Q: What does vdW-DF3-opt2 give for 3R-niobium disulfide (space group #160)?
A: The cell volume (hexagonal axes, Z = 3) is 172.1 Å³.

Q: What does DFT-PBE give for beta-tin germanium (space group #141)?
A: The cell volume (4 atoms) is 77.12 Å³.

Q: What does MS-B86bl give for HfTaW2Si2 (space group #42)?
A: The cell volume is 373.5 Å³ and the number of atoms in the cell is 24.

Q: What does BLYP give for romarchite (tin monoxide) (remark: it relaxed far from the starting structure)?
A: The cell volume (Z = 2) is 187.3 Å³ and the volume per atom is 46.82 Å³.